First-principles data

* LiCuMnCl6 (P42nm): HSE06 magnitude of the largest Mn magnetic moment within atomic spheres 3.74 μB, magnitude of the largest Cu magnetic moment within atomic spheres 0.66 μB
* PdAg8Au3 (P2/m): r2SCAN enthalpy of formation -0.1 eV per atom
* HfSnS3 (Pnma), hole carriers: HSE06 with spin–orbit coupling Seebeck coefficient at 600 K and a carrier concentration of 1e+18 cm⁻³ 583 μV/K, Seebeck coefficient at 600 K and a carrier concentration of 1e+19 cm⁻³ 385 μV/K, Seebeck coefficient at 600 K and a carrier concentration of 1e+20 cm⁻³ 196 μV/K, Seebeck coefficient at 600 K and a carrier concentration of 1e+21 cm⁻³ 52 μV/K
* inverse perovskite Ti3AlN: r2SCAN V/N 14 A^3/atom